At the r2SCAN level, BaNiCuAl5 (Imm2, No. 44) (remark: metallic, and in good metals electrons carry most of the heat) shows a Pugh's ratio B/G of 1.27, a v_l of 5.91 km/s, a transverse speed of sound of 3.67 km/s, a mean sound velocity v_m of 4.04 km/s, a T_D of 455 K and a minimum lattice thermal conductivity of 1.1 W m-1 K-1. At the r²SCAN+rVV10 level, Cs2PtO2 (I4/mmm, No. 139) shows a first moment of the normalized cesium partial phonon density of states of 64 cm^-1, a first moment of the normalized platinum partial phonon density of states of 100 cm^-1 and a first moment of the normalized oxygen partial phonon density of states of 354 cm^-1. According to r2SCAN, NdErFe17 (R3m, No. 160) (remark: 4f moments left out) has a ferromagnetic stabilization energy at fixed geometry of 167.9 meV per magnetic atom, a change in E_AFM − E_FM per 1% volume expansion of 0.65 meV per magnetic atom, a FM/AFM ratio of local magnetic moment magnitudes of 1.04 and a relative volume excess of the ferromagnetic state over the antiparallel spin state of 0.50 %. According to r2SCAN, ZnO2(100) surface (Pa-3, No. 205) (outermost layer O, subsurface Zn, from the bulk band edges) has an E_vac − E_VBM of 5.63 eV. At the r²SCAN+rVV10 level, C14H19N7 (P-1, No. 2) shows a formation energy relative to the convex hull of 235 meV atom⁻¹, an E_coh per atom of 4.65 eV/atom and a D_calc of 1.32 g cm⁻³. According to r2SCAN, Zr3Fe2Si3 (Cmcm, No. 63) has a DOS at the Fermi level of 0.41 per eV per atom. According to SevenNet-l3i5 (machine-learned potential), EuCu2Al (R-3m, No. 166) has a stiffness matrix element C44 of 21.64 GPa, a Poisson's ratio (Voigt–Reuss–Hill average) of 0.301, a longitudinal sound velocity v_l (polycrystalline) of 3.884 km/s, a transverse elastic wave velocity in the polycrystal of 2.073 km/s and a Debye temperature Θ_D from the average sound velocity of 255.0 K. According to r2SCAN, Co2C (Pnnm, No. 58) has a ratio of the second-largest to the largest principal plasma energy of 0.87, a solar absorptance of a flat surface of 45 %, a light transmittance τ_v of a layer of thickness 10 nm under daylight illumination of 23 %, a localized surface plasmon resonance quality factor −ε_1/ε_2 at 633 nm of 0.00, a reflectivity at 633 nm of 50 % and a polarization-dependent reflectance difference (633 nm) of 4 points. According to r2SCAN, TiAg3 (P4/nmm, No. 129) has a reflection dip wavelength λ_dip of 740 nm and a R_min at the reflectivity dip of 68 %. According to r²SCAN+U, ZnCoSnO4 (Imma) (at 600 K) has a phonon frequency below which 50% of the heat is carried for a grain size of 100 nm of 81 cm^-1 and a phonon frequency below which 90% of the heat is carried for a grain size of 100 nm of 231 cm^-1. At the SevenNet-0 (machine-learned potential) level, Nb2Ni(100) surface (I4/mcm, No. 140) (12.3 Å film) shows a surface energy per unit area of 2.27 J m-2. At the r2SCAN level, Y2Sc3Ru2 (C2/m, No. 12) (remark: metallic, and in good metals electrons carry most of the heat) shows a Pugh's ratio B/G of 2.75, a v_l of 4.52 km/s, a transverse speed of sound of 2.24 km/s, a mean sound velocity v_m of 2.51 km/s, a T_D of 264 K and a minimum lattice thermal conductivity of 0.63 W m-1 K-1. According to r²SCAN+rVV10, Mg2Hg8SeS9 (P-4, No. 81) has a magnetic moment per atom of 0.00 μ_B/atom. At the r²SCAN+rVV10 level, BaPdPtBi2 (P21/m) shows a reflectivity for light of wavelength 450 nm of 37 %, a reflectivity for light of wavelength 550 nm of 40 %, a reflectivity for light of wavelength 633 nm of 50 % and a reflectivity for light of wavelength 650 nm of 52 %. According to r2SCAN, Chevrel phase CeMo6S8 (at 300 K) (remark: metallic, and in good metals electrons carry most of the heat; the lattice part leaves out scattering by electrons, so may be too high) has a lattice thermal conductivity along the a axis of 3.2 W m-1 K-1, a κ_L along b of 3.2 W m-1 K-1 and a lattice thermal conductivity along the c axis of 4.4 W m-1 K-1. According to HSEsol+SOC, a slab model of the (100) surface of SnTe5 (about 11 Å thick, with S for the outermost Te) has a theoretical energy band gap of 0.00 eV. According to r2SCAN, Hf6BBi2 (P-62m, No. 189) has a shortest Hf–B distance of 2.53 Å and a shortest Hf–Bi distance of 3.01 Å. According to r2SCAN, the point defect V_Ag^0 (next to 8 Ag and 4 Cu) in Ag4Cu (I4/mmm, No. 139) (25-atom cell, Cu-rich) has a ΔE_f of 1.08 eV. According to r²SCAN with HSE06 band edges, crystalline Ru3Ni/amorphous hafnium silicate, with 2 O/nm² at the interface (remark: a learned potential made the glass; doubtful) has a Schottky barrier Φ_p of 3.522 eV. According to PBEsol, MgLaRh4 (F-43m) has a direction-averaged ω_p of 3.953 eV, a ρ × λ (directional average) of 12.12 10⁻¹⁶ Ω m², a Poisson's ratio (Voigt–Reuss–Hill average) of 0.368, a longitudinal sound velocity v_l (polycrystalline) of 4.873 km/s, a transverse elastic wave velocity in the polycrystal of 2.225 km/s and a Debye temperature Θ_D from the average sound velocity of 289.3 K. At the r²SCAN+rVV10 and r²SCAN level, DyAl3Cl12 (P3_112, No. 151) shows a wavenumber of the most intense Raman band of 349 cm^-1, a % of total integrated Raman intensity in the dominant peak of 16, a scattering efficiency per unit path length and solid angle of the strongest Raman peak of 34 ×10⁻⁹ per cm per sr, a total Raman scattering efficiency S of 210 ×10⁻⁹ per cm per sr and an orientationally averaged clamped-ion permittivity of 2.49. According to r2SCAN, La3Y (I4/mmm, No. 139) has an ε″ (interband, 3 eV) of 8.7 and an ε″ (interband, 5 eV) of 2.9. According to MACE-MPA-0+D3(BJ) (machine-learned potential), Ca2AgO6I (R3, No. 146) (+4.5% uniaxial strain along [1-100]) has a mean atomic volume of 14.3 Å³ per atom. According to r2SCAN, BaFeTeO6 (C2, No. 5) has a Fe-site μ_spin magnitude (incl. SOC) of 3.12 Bohr magnetons. At the r²SCAN+rVV10 level, calcium oxide (100) [Fm-3m] with a tin dioxide (100) [P4_2/mnm] overlayer shows a work of separation of 0.52 J m-2, a shortest distance across the interface of 2.60 Å and an interface dipole barrier of 1.56 eV. At the the study of a defect in HSE06 (with r²SCAN's lattice and size correction) level, the point defect As_C in moissanite-6H (SiC) shows a HSE06 donor ionization energy of 0.13 eV and a deepest defect energy level above the VBM or below the CBM, whichever is closer (DFT-HSE06) of 0.13 eV. At the r2SCAN level, ZnAlSbTe (R3m) shows a directionally averaged hole effective mass (harmonic mean) of 0.218 mₑ. According to r2SCAN, monoclinic Gd2O3 has a magnetic moment per atom of 0.00 μ_B/atom. According to r2SCAN, TiRhGa3 (Pm-3m, No. 221) has a magnetic moment per atom of 0.00 μ_B/atom. According to r2SCAN, Mn2RuRh9 (P4/mmm, No. 123) has a N_3d(E_F) of Mn in states/(eV·Mn atom) of 0.51, a N_4d(E_F) of Ru in states/(eV·Ru atom) of 1.33 and a N_4d(E_F) of Rh in states/(eV·Rh atom) of 0.96. According to r2SCAN, Ge on Al's site next to Ge on Al's site in alpha-Al2O3 (R-3c) has an E_bind (Ge_Al^1+ + Ge_Al^1+ ⇌ (Ge_Al-Ge_Al)^2+, isolated defects minus complex) of -0.42 eV, an E_bind (Ge_Al^1- + Ge_Al^1+ ⇌ (Ge_Al-Ge_Al)^0, isolated defects minus complex) of 0.68 eV and an E_bind (Ge_Al^1- + Ge_Al^1- ⇌ (Ge_Al-Ge_Al)^2-, isolated defects minus complex) of -0.24 eV. At the PBEsol level, the (010) surface of CuGeO3 (P21/c) (6.8 Å film) shows an E_vac − E_VBM of 6.57 eV.